CoNiTi (space group Imma, orthorhombic) by GGA-PBEsol => volume of the unit cell 142.8 Å³, number of formula units Z 4
CoMoP₅Pd₃ (space group Pmn2₁, orthorhombic) by r²SCAN+rVV10 => volume of the conventional unit cell (80 atoms) 1178 Å³, volume per atom 14.73 Å³
Cu₂SnZr₂ (space group Cmmm, orthorhombic) by r2SCAN meta-GGA => unit cell volume (Z = 2) 179.6 Å³
Na3AlP2 (space group Ibam) by vdW-DF3-opt2 => cell volume 533.3 Å³, number of formula units Z 4, volume per atom 22.22 Å³
orthorhombic CrO₄Pb by GGA-PBEsol => unit cell volume 362.1 Å³, number of formula units Z 4
CaH₆NaPt (space group F4̄3m, cubic) by r2SCAN meta-GGA => cell volume V 372.6 Å³, number of formula units Z 4
AsGaIn₄P₄ (space group I4̄m2, tetragonal) by MACE-MPA-0 (machine-learned potential) => unit-cell volume 520.9 Å³, number of formula units Z 2
Sr5Al2Si2N8 (space group Pbcn) by r2SCAN meta-GGA => volume of the conventional unit cell 976.5 Å³, number of atoms in the cell 68, volume per atom 14.36 Å³
Al₂In₂SbTe₃ (space group Imm2, orthorhombic) by r2SCAN meta-GGA => unit cell volume 434.5 Å³, number of formula units Z 2, volume per atom 27.16 Å³
BaAgCuBi2 (space group P4/nmm) by PET-MAD-S 1.6 (machine-learned potential) => unit cell volume (10 atoms) 271.6 Å³, volume per atom 27.16 Å³
Cr₇Nb₆ (space group R3̄m, rhombohedral) by SevenNet-0 (machine-learned potential) => unit-cell volume (hexagonal axes) 581.9 Å³, number of formula units Z 3
HfO₄Ti (space group Cm, monoclinic) by GGA-PBE => conventional cell volume (24 atoms) 328.1 Å³, volume per atom 13.67 Å³
Hf₂Ni₂Sn (space group Cmmm, orthorhombic) by r2SCAN meta-GGA => conventional cell volume (10 atoms) 171.9 Å³
orthorhombic In₂O₁₂W₃ by HSE06 hybrid DFT => volume of the conventional unit cell 1298 Å³, number of formula units Z 4
BeNaSb (space group P4/nmm, tetragonal) by r2SCAN meta-GGA => cell volume (Z = 2) 128.0 Å³
NiRh₈ (space group I4/mmm, tetragonal) by MACE-MPA-0 (machine-learned potential) => unit cell volume (Z = 2) 250.1 Å³